compound & space group & case & functional & remark & result \\
\hline
CaCrSi2O6 & C2/c & - & r2SCAN+U & - & effective mass of electrons 4.70 mₑ \\
cubic spinel CuRh$_2$O$_4$ & - & S$_{\mathrm{O}}$, 1-in-16 replacement & HISS & doubtful: the cell isn't fully relaxed & electronic DOS in a window of about ±0.4 eV centered on the Fermi energy 0.000 states/eV per atom; total spin magnetic moment of the cell 4 μB; maximum local spin moment 0.798 μB \\
rhombohedral PbSnPoSe & R3m & - & r2SCAN+rVV10 shifted to the HSE06 gap & - & refractive index at 589 nm (E ⊥ c) 5.65; c-axis refractive index at 589 nm 6.13 \\
non-crystalline Si$_{15}$Se$_{85}$ & - & - & r2SCAN+rVV10 & a learned potential made the glass; this method failed its lab check; its conductivities tend to be low & Allen–Feldman κ at 600 K 0.127 W/m-K \\
tetragonal CaPt$_2$ZnGa & I$\bar{4}$m2 & - & r²SCAN & - & V$_{zz}$ at the Ca nucleus 3.25 ×10²¹ V/m²; electric field gradient asymmetry η at the calcium nucleus 0.00; abs(C$_Q$) for Ca 3.21 MHz; highest pure quadrupole resonance frequency of calcium 0.688 MHz; V$_{zz}$ at the Zn nucleus 0.40 ×10²¹ V/m²; electric field gradient asymmetry η at the zinc nucleus 0.00 \\
CsHfI3 & P63/mmc & - & r²SCAN & - & volume 40 Å³ per atom \\
triclinic C$_{12}$H$_8$Cl$_2$CoN$_4$S$_2$(001) slab & P$\bar{1}$ & Cl termination above Cl, H and C & r2SCAN+rVV10 & - & mean tensile surface stress (τ$_{11}$ + τ$_{22}$)/2 0.0 N/m \\
rhombohedral La$_6$RuIr$_2$Pt & R3 & - & r²SCAN & - & mean imaginary dielectric constant ε₂ due to interband transitions at wavelengths of 800 to 2500 nm 29 \\
2H delafossite AuAlO$_2$(10$\bar{1}$1) slab & - & O (out of AuO) termination above Al, from the bulk band edges & r²SCAN & - & surface ionisation energy 6.7 eV \\
wurtzite cadmium selenide & P6$_3$mc & Se$_{\mathrm{Cd}}$ & HSE & - & photoluminescence linewidth at 300 K for recombination of a conduction-band electron with the defect in charge state +1 0.41 eV \\
monoclinic LaNiSi & P2$_1$/c & - & r²SCAN & - & worst-axis ρ$_{0λ}$ 27.7 ×10⁻¹⁶ Ω m² \\
rhombohedral CsKSn$_2$O$_3$ & R$\bar{3}$m & - & r2SCAN+rVV10 shifted to the HSE06 gap & - & refractive index at 589 nm (E ⊥ c) 2.38; c-axis refractive index at 589 nm 2.19 \\
rhombohedral CaZn$_2$Ga & R$\bar{3}$m & at the lattice parameters of CaCu$_2$Ga & r²SCAN & - & bulk modulus B 70 GPa \\
tetragonal MgZn$_3$Se$_4$ & I$\bar{4}$2m & F$_{\mathrm{Se}}$, in the growth limit that most favours this defect & r2SCAN with HSE06 band edges & - & E$_f$(q = +1, E$_F$ = E$_{VBM}$) 0.31 eV; E$_f$(q = -1, E$_F$ = E$_{VBM}$) 4.62 eV \\
Pm-3m Ni3Ge(110) on P-6m2 NbN(10-10) & - & - & r2SCAN+rVV10 & - & separation work 3.22 J/m^2; minimum interfacial distance 1.89 Å; V$_{CPD}$ -1.08 eV \\
DyAl3 & R-3m & - & r²SCAN & - & max. phonon frequency 321 cm^-1; first moment of the normalized phonon density of states 211 cm^-1; Debye temperature from the first moment of the phonon density of states 405 K; largest gap in the phonon spectrum 21 cm^-1; ZPVE 39.2 meV atom⁻¹; heat capacity per unit mass at constant volume and 298 K 0.373 J/(g K) \\